DFT results

## tetragonal ZrCuGeP in P4/nmm, No. 129
r2SCAN results
interband ε2 (3 eV): 17
interband ε2 (5 eV): 11

## rhombohedral lanthanum zinc nickel oxide (La$_2$ZnNiO$_6$) in R$\bar{3}$, No. 148
r2SCAN+U results
nearest neighbours (Ni–O): 1.88 Å
nearest neighbours (Zn–O): 2.03 Å
nearest neighbours (La–O): 2.44 Å

## Ag2InAlTe4 in I-4, Sn on In's site, in the growth that favours it most
r2SCAN+rVV10 with HSE06 band edges results
formation energy with Fermi level at valence band top (charge +1): -0.07 eV
formation energy with Fermi level at valence band top (charge 0): 0.82 eV
formation energy with Fermi level at valence band top (charge -1): 2.09 eV

## monoclinic Sr$_6$TeSe$_3$S$_2$ in C2/m, No. 12, hole transport
HSE06+SOC results
Seebeck coefficient at 900 K (doping 1e+18 per cm³): 605 μV/K
Seebeck coefficient at 900 K (doping 1e+19 per cm³): 407 μV/K
Seebeck coefficient at 900 K (doping 1e+20 per cm³): 219 μV/K
Seebeck coefficient at 900 K (doping 1e+21 per cm³): 73 μV/K

## tetragonal Sc-Hf-Pd compound ScHf$_2$Pd$_3$ in P4/mmm, No. 123
r2SCAN results
absorption of a small sphere in water (400 to 700 nm): 32 μm²/μm³
absorption of a small sphere in water (700 to 1350 nm): 5.6 μm²/μm³

## RbOs2O6 in Fd-3m
LDA results
repulsion by spin fluctuations μₛ: 0.18

## orthorhombic Ba-Ga-Al compound BaGa$_2$Al in Pnma, No. 62
r2SCAN results
resistivity times mean free path along worst axis: 70.4 ×10⁻¹⁶ Ω m²

## Co3Si in Cmcm, (001) surface
r2SCAN results
work function: 4.84 eV

## hexagonal niobium aluminum carbide (Nb$_3$AlC$_2$) in P6$_3$/mmc, No. 194
PBEsol results
bulk modulus: 215 GPa

## orthorhombic barium copper oxide (BaCu$_3$O$_4$) in Cmmm, No. 65
r2SCAN results
remark: without LO-TO splitting
top optical phonon: 593 cm⁻¹

## CuPt-ordered InSb$_{0.5}$As$_{0.5}$
PET-OMat-S (machine-learned potential) results
volume: 33.1 Å³ per atom

## a-Si$_{19.7}$Al$_{13.3}$Y$_{4.9}$O$_{52.8}$N$_{9.3}$
r2SCAN with HSE06's shift results
remark: a learned potential made the glass
calculated Tauc gap: 5.498 eV
refractive index at 633 nm: 1.706

## CsGdS2 in R-3m
r2SCAN+rVV10 results
rms displacement at 298 K (Cs, c): 0.114 Å
rms displacement at 298 K (Cs, perpendicular to c): 0.133 Å
rms displacement at 298 K (Gd, c): 0.095 Å
rms displacement at 298 K (Gd, perpendicular to c): 0.080 Å
rms displacement at 298 K (S, c): 0.095 Å
rms displacement at 298 K (S, perpendicular to c): 0.091 Å

## monoclinic Ta-W compound TaW$_7$ in C2/m, No. 12, ε_[100] = +0.8%, uniaxial
SevenNet-0 (machine-learned potential) results
volume: 16.5 Å³ per atom

## Y3RuO6 in R-3
r2SCAN results
free path beyond which half of the heat is carried at 300 K by the Boltzmann equation in r2SCAN: 71.8 nm
share of the heat-carrying phonons' scattering that is by four-phonon collisions at 300 K by the Boltzmann equation in r2SCAN: 3.2 %
ratio of the lattice thermal conductivity to the linear expansion at 300 K in r2SCAN: 0.88 MW/m

## orthorhombic Ba-Pt-Zn compound Ba$_4$PtZn$_3$ in Pmm2, No. 25
r2SCAN results
wavelength (dip in reflectance): 440 nm
reflectance (dip in reflectance): 35 %